First-principles data

With r2SCAN, we obtain for PtZrBa [P4/nmm] an average volume of barium atoms by Bader partitioning of 31.3 Å3, an average volume of zirconium atoms by Bader partitioning of 17.0 Å3 and an average volume of platinum atoms by Bader partitioning of 38.2 Å3. Calculations on Ti6AlP2 [P-62m] with r2SCAN yield a Vzz at the Al nucleus of -0.60 ×10²¹ V/m², a ηQ(Al) of 0.00, a magnitude of CQ(Al) of 2.12 MHz, a highest Al NQR frequency of 0.636 MHz, a Vzz at the P nucleus of 1.89 ×10²¹ V/m² and a ηQ(P) of 0.00. Calculations on ZrSn2Se6 [P-3m1] with LDA (remark: doubtful: it includes the strain energy of another functional's geometry) yield a ΔEf of -0.67 eV per atom. Calculations on ThPb3 [Pm-3m] with r2SCAN yield a vibrational contribution to the free energy at 50 K of 9 meV/atom, a vibrational contribution to the free energy at 100 K of -3 meV/atom, a vibrational contribution to the free energy at 200 K of -43 meV/atom, a vibrational contribution to the free energy at 298 K of -95 meV/atom, a vibrational contribution to the free energy at 600 K of -301 meV/atom and a vibrational contribution to the free energy at 1000 K of -634 meV/atom. With r2SCAN, we obtain for VCu2Au8 [C2/m] a net magnetization of 0.00 μ_B/atom. Calculations on interstitial Na in sodium ditellurite [C2/c] with r2SCAN with HSE06 band edges (remark: further charges may be stable) yield a FWHM at 300 K of the luminescence from hole capture by a centre of charge 0 of 0.76 eV. With r2SCAN, we obtain for MnLi3NaN3 [R-3] a magnitude of CQ(Li) of 0.134 MHz, a highest Li NQR frequency of 0.070 MHz, a Vzz at the Mn nucleus of 3.78 ×10²¹ V/m², a ηQ(Mn) of 0.00, a magnitude of CQ(Mn) of 30.2 MHz and a highest Mn NQR frequency of 9.05 MHz. Calculations on Zn3CdS3Te [P3m1] (at a pressure of 2 GPa) with MACE-MPA-0 (machine-learned potential) yield a minimum optical phonon frequency ω_min at the Γ point (imaginary modes negative) of 32.38 1/cm. Calculations on LuNiGe2 [Cmcm] with r2SCAN (remark: metallic, and in good metals electrons carry most of the heat) yield an electronic thermal conductivity κe at 300 K estimated using the Wiedemann-Franz law of 28 W/mK, a bulk modulus divided by modulus of rigidity of 3.21, a P-wave velocity VP of 4.16 km/s, a transverse acoustic velocity of 1.95 km/s, a Debye velocity of 2.19 km/s, a θD of 255 K and a κL,min of 0.68 W/mK. Calculations on the scheelite-type CaWO4(001)–Fe(110) interface with r2SCAN+rVV10 yield an interlayer distance at the interface of 1.63 Å. Calculations on a Se atom occupying a S lattice site in La8P3NS3 [R-3m] (substitution level 1/6) with HSE06 yield a D(E) averaged from about 0.4 eV below to about 0.4 eV above EF of 0.524 states/eV per atom. Calculations on Ce4N2S3 [C2/m] with r2SCAN yield a 5d-projected electron count per Ce site in the occupied bands of 1.5, a Ce 5d-band center vs. EF (occupied states) of -3.64 eV, a 4f-projected electron count per Ce site in the occupied bands of 1.2, a Ce 4f-band center vs. EF (occupied states) of -0.55 eV, a 2p-projected electron count per N site in the occupied bands of 3.8 and a N 2p-band center vs. EF (occupied states) of -2.93 eV. Calculations on Na2VCl4 [Cmmm] with r2SCAN+U yield a shortest V–Cl distance of 2.51 Å and a shortest Na–Cl distance of 2.76 Å. Calculations on Au8Ge [I4/mmm] with r2SCAN (remark: metallic, and in good metals electrons carry most of the heat) yield a bulk modulus divided by modulus of rigidity of 14.8, a P-wave velocity VP of 2.97 km/s, a transverse acoustic velocity of 0.74 km/s, a Debye velocity of 0.85 km/s, a θD of 97 K and a κL,min of 0.37 W/mK. Calculations on V13Fe2 [P-1] with r2SCAN yield a ΔEf of -0.04 eV per atom. Calculations on a randomly mixed alloy of CoRuMnSn [Fm-3m] with r2SCAN yield an average magnitude of the local Co spin moment (atomic spheres) of 1.26 μ_B, an average magnitude of the local Ru spin moment (atomic spheres) of 0.23 μ_B and an average magnitude of the local Mn spin moment (atomic spheres) of 3.49 μ_B.